[DFT-r2SCAN] CuAu₂F₁₂ in C2/c, #15: 44 component of the elastic stiffness tensor in Voigt notation = 12.8 GPa, 55 component of the elastic stiffness tensor in Voigt notation = 15.6 GPa, 66 component of the elastic stiffness tensor in Voigt notation = 11.1 GPa, 15 component of the elastic stiffness tensor in Voigt notation = 2.2 GPa, 25 component of the elastic stiffness tensor in Voigt notation = -0.8 GPa, 35 component of the elastic stiffness tensor in Voigt notation = -0.3 GPa
[DFT-r2SCAN] Mg2CrTaN4 in P2/m: 44 component of the elastic stiffness tensor in Voigt notation = 136 GPa, 55 component of the elastic stiffness tensor in Voigt notation = 142 GPa, 66 component of the elastic stiffness tensor in Voigt notation = 180 GPa, 15 component of the elastic stiffness tensor in Voigt notation = -3.7 GPa, 25 component of the elastic stiffness tensor in Voigt notation = -13.9 GPa, 35 component of the elastic stiffness tensor in Voigt notation = -6.9 GPa
[DFT-r2SCAN] CaBi2ZrO6 in R3: 11 component of the elastic stiffness tensor in Voigt notation = 132 GPa, 12 component of the elastic stiffness tensor in Voigt notation = 88.8 GPa, 13 component of the elastic stiffness tensor in Voigt notation = 28.5 GPa, 33 component of the elastic stiffness tensor in Voigt notation = 88.4 GPa, 44 component of the elastic stiffness tensor in Voigt notation = 27.7 GPa, 14 component of the elastic stiffness tensor in Voigt notation = 13.8 GPa
[DFT-r2SCAN] NbV₄Cr₅ in P4/mmm, #123: 11 component of the elastic stiffness tensor in Voigt notation = 275 GPa, 12 component of the elastic stiffness tensor in Voigt notation = 66.6 GPa, 13 component of the elastic stiffness tensor in Voigt notation = 77.3 GPa, 33 component of the elastic stiffness tensor in Voigt notation = 268 GPa, 44 component of the elastic stiffness tensor in Voigt notation = 41.8 GPa, 66 component of the elastic stiffness tensor in Voigt notation = 45.9 GPa